Calculated properties

CaLaAlO4 (calcium lanthanum aluminum oxide) (I4mm), at a temperature of 300 K by DFT-r2SCAN => phonon frequency at which cumulative κ_lat reaches 50% of the total 83 1/cm, phonon frequency at which cumulative κ_lat reaches 90% of the total 436 1/cm
La6Ir2AuTe3 (C2/m) by r²SCAN+rVV10 => ρλ product along the least favorable axis 33.6 ×10⁻¹⁶ Ω m²
MgInMoF6 (P-31c) by r²SCAN+U and HSE06 => static dielectric constant ε_0 10.4
α-B6O by r²SCAN with HSE06 band edges => p-type limit of E_F − E_V -1.33 eV, n-type doping limit below the CBM -1.21 eV
C7H12O10PbS (P-1) by r²SCAN+rVV10 => elastic stiffness C11 36.7 GPa, elastic stiffness C12 23.8 GPa, elastic stiffness C13 23.7 GPa, elastic stiffness C22 50.1 GPa, elastic stiffness C23 20.6 GPa, elastic stiffness C33 80.8 GPa
Ca2GeSe3 (Immm) by r²SCAN+rVV10 => band-gap shift per unit pressure -23.2 meV/GPa, calculated volume deformation potential of the band gap a_V 1.32 eV, calculated dE_g^dir/d ln V 0.75 eV, incompressibility K 56.8 GPa
intermetallic Co5Al3 (Cmmm) by DFT-r2SCAN => ω_p 4.67 eV, rms Fermi velocity ⟨v_F²⟩^(1/2) 6.79 ×10⁵ m/s, ρ_0λ product 16.1 ×10⁻¹⁶ Ω m², lowest plasma frequency ω_p 4.34 eV, largest intraband plasma frequency 4.97 eV, figure of merit ρλ along the optimal transport axis 14.8 ×10⁻¹⁶ Ω m²
K3(SeO4)F (I4/mcm), hydrogen interstitial defect (H_i) by DD-RSH-CAM => (+1/-1) defect level above the top of the valence band 6.31 eV, (+1/-1) defect level below the bottom of the conduction band 3.29 eV
delafossite CuAlO2 (R-3m) by BLYP => formation energy -2.23 eV per atom
AgSn2As3 (silver tin arsenide) (Cc) by r²SCAN+rVV10 => DOS(E_F) (with SOC) 0.016 per eV per atom
intermetallic Y5RhPt2 (Pbam) by DFT-r2SCAN => reflection dip wavelength λ_dip 440 nm, reflectivity at the dip wavelength 31 %
LiNbO3-type MgTiO3, +2% (10-10) biaxial strain by DD-r²SCANH => calculated minimum direct energy gap 6.032 eV; vs observed: unstrained MgTiO3 (geikielite, R-3): band gap = 3.7 eV